DFT results

DFT-LDA gives Br6 Ir1 Zn1 (P-3) (remark: doubtful: it includes the strain energy of another functional's geometry) a ΔE relative to the R-3 configuration of -12.96 meV per atom.